DFT results

compound	symmetry	case	functional	formation energy [eV per atom]
ScTiAu2	P2/m	2 + 2 superlattice	PBEsol	-0.61